DFT results

- Sn$_{4}$PtIr (space group P4/mmm): r2SCAN unit cell volume 131.7 Å³, number of atoms in the cell 6
- InPtRhMn (space group F$\bar{4}$3m): HSE06 unit cell volume 254.7 Å³, number of atoms in the cell 16